We ran DFT (PBE) on NbRuO4 in Cmmm and found that its net moment is 0.99 μB/formula unit.
When RaIn2Po4 in I422 is calculated with DFT (r2SCAN), the total magnetic moment is 0.00 μB/formula unit.
When monoclinic LuYVMnC3 in Cm, #8 is calculated with DFT (r2SCAN), the total magnetic moment is 0.00 μB/formula unit.
We ran DFT (r2SCAN) on cubic MgNi2Zn in Fm-3m, #225 and found that its total spin moment is 0.37 μB per formula unit.
When TaTiVZrS8 in P2/m is calculated with vdW-DF2 (remark: another spin order may be lower), the total spin moment is 1.83 μB/formula unit.
When CaC2-type ytterbium dicarbide is calculated with r²SCAN+rVV10 (remark: the magnetic order is undecided), the total spin moment per formula unit is 0.00 μB.
When monoclinic violet tungsten oxide (W18O49) in P2/m, #10 is calculated with vdW-DF2, the total magnetic moment is 0.00 μB per formula unit.
When Gd3AlC in Pm-3m is calculated with DFT (PBE) (remark: other calculations of this phase find no net moment), the total spin moment is 21.23 μB per formula unit.
When Li2W(PO4)2 in P21/c is calculated with r²SCAN+U, the total magnetic moment is 2.00 μB/formula unit.
When Nb4BeC2 in P-3m1 is calculated with DFT (r2SCAN), the net magnetic moment is 0.00 μB per formula unit.
We ran DFT (r2SCAN) on cubic aluminum monobromide (AlBr) in F-43m, #216 and found that its net moment per formula unit is 0.00 μB.
When orthorhombic Mn2Ge in Pnma, #62 is calculated with DFT (r2SCAN), the total spin moment is 0.00 μB/formula unit.
We ran r²SCAN+rVV10 on orthorhombic magnesium tellurite (MgTeO3) in Pbca, #61 and found that its net magnetic moment is 0.00 μB/formula unit.
We ran LDA+U on colquiriite-type LiCaVF6 in P-31c, #163 and found that its magnetic moment is 2.00 μB/formula unit.
When orthorhombic CoNi2Pd in Cmmm, #65 is calculated with DFT (PBE) (remark: another spin order may be lower), the magnetic moment per formula unit is 3.43 μB.
We ran r²SCAN+rVV10 on tetragonal AgAuInAlTe4 in I-4, #82 and found that its total magnetic moment per formula unit is 0.00 μB.
We ran r²SCAN+rVV10 on monoclinic Rb2ZrS2F2 in C2/m, #12 and found that its magnetic moment is 0.00 μB per formula unit.
When BaSrSb2As in Fmmm is calculated with DFT (PBE), the total spin moment per formula unit is 0.00 μB.
When cubic CdZnCr4S8 in F-43m, #216 is calculated with DFT (r2SCAN), the total spin moment is 12.00 μB per formula unit.
We ran hybrid DFT (HSE06) on tetragonal Na2Li4MnCl8 in I4/mmm, #139 (remark: another spin order may be lower) and found that its magnetic moment is 5.00 μB/formula unit.
When tetragonal Ba3Bi2O6 in I4/mmm, #139 is calculated with DFT (r2SCAN), the total spin moment is 0.00 μB per formula unit.
We ran DFT (r2SCAN) on hexagonal MgAuCd in P-62m, #189 and found that its net moment per formula unit is 0.00 μB.
When tetragonal ZrMoN in P4/nmm, #129 is calculated with DFT (r2SCAN), the magnetic moment is 0.00 μB/formula unit.
When Cs3MnF6 in I4/mmm is calculated with r²SCAN+U, the magnetic moment is 4.0 μB/formula unit.